DFT results

formula, space group, theory, remark, result, experimental value
Ca3 Cu2 Ni1 O16 P4, P2_1, r2SCAN+U, -, energy above hull (E_hull) 0.0 meV atom⁻¹; density 3.58 g/cm³, -
Br4 Cu2 K1 Tl1, I222, r2SCAN+rVV10, -, energy above hull (E_hull) 53 meV atom⁻¹; E_coh per atom 3.04 eV per atom; density 4.94 g/cm³; heat of formation with spin-orbit effects included -0.837 eV per atom, -
Cl4 F1 Sb1, I-4, r2SCAN+rVV10, -, energy above hull (E_hull) 0.0 meV atom⁻¹; E_coh per atom 2.72 eV per atom; density 2.96 g/cm³; heat of formation with spin-orbit effects included -1.226 eV per atom, -
Li3 Mn2 O5, P-1, r2SCAN+U, -, energy above hull (E_hull) 30 meV atom⁻¹; density 4.04 g/cm³, -
F4 K1 O2 Re1, P-42_1m, r2SCAN+rVV10, -, energy above hull (E_hull) 0.0 meV atom⁻¹; E_coh per atom 4.72 eV per atom; density 4.01 g/cm³; heat of formation with spin-orbit effects included -2.435 eV per atom, -
K2 Pb1 S4 Zn2, C2/m, r2SCAN+rVV10, -, energy above hull (E_hull) 30 meV atom⁻¹; E_coh per atom 3.34 eV per atom; density 4.10 g/cm³; heat of formation with spin-orbit effects included -1.017 eV per atom, -
H1 P1 Sr1, R3m, DFT (r2SCAN), -, energy above hull (E_hull) 0.0 meV atom⁻¹; E_coh per atom 3.41 eV per atom; density 3.16 g/cm³, -
Ac2 I2 Mg1 N2, I4/mmm, r2SCAN+rVV10, -, energy above hull (E_hull) 0.0 meV atom⁻¹; E_coh per atom 4.69 eV per atom; density 7.09 g/cm³; heat of formation with spin-orbit effects included -1.535 eV per atom, -
Cd2 Na2 O6 Os1, C2/m, DFT (r2SCAN), -, energy above hull (E_hull) 83 meV atom⁻¹; E_coh per atom 4.02 eV per atom; density 6.23 g/cm³; heat of formation with spin-orbit effects included -1.348 eV per atom, -
Eu3 F2 K9 O32 Si12, P-1, DFT (r2SCAN), -, energy above hull (E_hull) 0.0 meV atom⁻¹; E_coh per atom 5.74 eV per atom; density 3.16 g/cm³, -
Cl6 Cs1 Rb2 Ti1, Pmmn, r2SCAN+U+rVV10, -, energy above hull (E_hull) 45 meV atom⁻¹; density 2.64 g/cm³, -
In1 Mg1 O4 V1, P4_122, r2SCAN+U, -, energy above hull (E_hull) 21 meV atom⁻¹; density 5.23 g/cm³, -
LiLaZnAs2, P3m1, DFT (r2SCAN), -, energy above hull (E_hull) 20 meV atom⁻¹; E_coh per atom 3.64 eV per atom; density 5.41 g/cm³, -
O6 Pa1 Sm1 Sr2, P2_1/c, DFT (r2SCAN), 4f levels left out, energy above hull (E_hull) 0.0 meV atom⁻¹; density 6.77 g/cm³, -
Lu1 O9 Ru3, P2_1/m, DFT (r2SCAN), -, energy above hull (E_hull) 0.0 meV atom⁻¹; E_coh per atom 5.36 eV per atom; density 7.04 g/cm³, -
Ag1 F4 Li1 Ni1, Imma, r2SCAN+U, -, energy above hull (E_hull) 66 meV atom⁻¹; density 4.73 g/cm³, -
C17H15N3OS, P-1, r2SCAN+rVV10, -, energy above hull (E_hull) 220 meV atom⁻¹; E_coh per atom 5.07 eV per atom; density 1.51 g/cm³, -
C12H21F2NO3S, P21, r2SCAN+rVV10, -, energy above hull (E_hull) 205 meV atom⁻¹; E_coh per atom 4.35 eV per atom; density 1.39 g/cm³, -
RbCeSn2Br8, P-1, r2SCAN+U, -, energy above hull (E_hull) 54 meV atom⁻¹; density 3.91 g/cm³, -
Cs1 Li3 N4 O12, R32, DFT (r2SCAN), -, energy above hull (E_hull) 70 meV atom⁻¹; E_coh per atom 3.90 eV per atom; density 2.72 g/cm³, -
LiYPtSn, F-43m, DFT (r2SCAN), -, energy above hull (E_hull) 0.0 meV atom⁻¹; E_coh per atom 4.65 eV per atom; density 9.03 g/cm³; heat of formation with spin-orbit effects included -0.979 eV per atom, -
NaTiVS4, Cm, DFT (r2SCAN), -, energy above hull (E_hull) 0.0 meV atom⁻¹; E_coh per atom 4.60 eV per atom; density 2.92 g/cm³, -
C19H11Cl2F3N4O, Cc, r2SCAN+rVV10, -, energy above hull (E_hull) 327 meV atom⁻¹; E_coh per atom 5.18 eV per atom; density 1.62 g/cm³, -
Cl4 F2 K2 Sn1, C2/m, r2SCAN+rVV10, -, energy above hull (E_hull) 16 meV atom⁻¹; E_coh per atom 3.56 eV per atom; density 2.93 g/cm³; heat of formation with spin-orbit effects included -2.190 eV per atom, -
C6H5NO2S3, P2_1/c, r2SCAN+rVV10, -, energy above hull (E_hull) 235 meV atom⁻¹; E_coh per atom 4.76 eV per atom; density 1.80 g/cm³, -
Ba1 Bi1 Br6 Rb1, P-31c, r2SCAN+rVV10, -, energy above hull (E_hull) 68 meV atom⁻¹; E_coh per atom 3.23 eV per atom; density 4.09 g/cm³; heat of formation with spin-orbit effects included -1.571 eV per atom, -
Hf2 O9 Sr3 Ti1, P-3m1, DFT (r2SCAN), -, energy above hull (E_hull) 31 meV atom⁻¹; E_coh per atom 6.78 eV per atom; density 6.78 g/cm³; heat of formation with spin-orbit effects included -3.553 eV per atom, -
Ac1 Br8 In1 Sn2, P-1, r2SCAN+rVV10, -, energy above hull (E_hull) 100 meV atom⁻¹; E_coh per atom 3.35 eV per atom; density 4.56 g/cm³; heat of formation with spin-orbit effects included -1.232 eV per atom, -
pyrochlore scandium disilicate, -, DFT (r2SCAN), -, energy above hull (E_hull) 68 meV atom⁻¹; E_coh per atom 6.76 eV per atom; density 4.28 g/cm³, density = 4.28 g/cm³ (pyrochlore)
K2 Li2 Se1 Te1, P4mm, r2SCAN+rVV10, -, energy above hull (E_hull) 15 meV atom⁻¹; E_coh per atom 3.04 eV per atom; density 3.10 g/cm³; heat of formation with spin-orbit effects included -1.319 eV per atom, -
B10 Ba3 Br2 O17, C2/c, DFT (r2SCAN), -, energy above hull (E_hull) 0.0 meV atom⁻¹; E_coh per atom 6.48 eV per atom; density 3.69 g/cm³, -
BaAcInS4, P21/m, r2SCAN+rVV10, -, energy above hull (E_hull) 64 meV atom⁻¹; E_coh per atom 4.89 eV per atom; density 5.10 g/cm³; heat of formation with spin-orbit effects included -1.882 eV per atom, -